DFT results

When GaInS3 (Ama2, no. 40) is calculated with derived from a calculation of effective masses (r2SCAN on HSE06+D3's structure, without spin-orbit coupling), the hole mass in the lightest direction within the layers in r2SCAN is 0.75 mₑ and the ratio of the heaviest to the lightest hole mass within the layers in r2SCAN is 4.8.